Compound, Symmetry, Method, Result
Pb4Cd2SeS3Te2, No. 8, DFT (PBEsol), unit cell volume 634.3 Å³; number of formula units Z 2; volume per atom 26.43 Å³
LuCo3B2, No. 191, DFT-LDA, unit cell volume 60.20 Å³; number of formula units Z 1
SnSi2C3, No. 44, PET-MAD-S 1.6 (machine-learned potential), unit cell volume (12 atoms) 144.9 Å³
HgZnGe2Bi4, No. 82, SevenNet-l3i5 (machine-learned potential), unit cell volume 563.4 Å³; number of atoms in the cell 16; volume per atom 35.21 Å³
Li2PtO2, Immm, DFT (r2SCAN), unit cell volume 104.4 Å³; number of formula units Z 2
La2Te2HF, No. 187, hybrid DFT (HSE06), unit cell volume (Z = 1) 140.6 Å³
NbV2Al3, No. 12, SCAN+rVV10, unit cell volume 177.7 Å³; number of formula units Z 2
In3Ge2, No. 164, DFT (r2SCAN), unit cell volume 2076 Å³; number of formula units Z 16; volume per atom 25.95 Å³
CaCrF6, No. 148, r2SCAN+U, unit cell volume (hexagonal axes) 343.0 Å³; number of atoms in the cell 24
Fe3PbSi2, No. 187, r2SCAN+rVV10, unit cell volume 94.20 Å³; number of atoms in the cell 6
VSnSe4, No. 2, r2SCAN+rVV10, unit cell volume (6 atoms) 140.3 Å³; volume per atom 23.38 Å³
Mo2WGe2, No. 127, HSEsol, unit cell volume (Z = 2) 147.1 Å³; volume per atom 14.71 Å³